PET-MAD-S 1.6 (machine-learned potential) predicts that Ir1 Sb1 Te1 (space group P21/c, monoclinic) has a cell volume (12 atoms) of 280.8 Å³ and a volume per atom of 23.40 Å³.